Calculated properties

| Compound | Symmetry | Theory | ΔH_f [eV atom⁻¹] |
|---|---|---|---|
| YNi3Zn9 | C2/m, #12 | r2SCAN meta-GGA | -0.29 |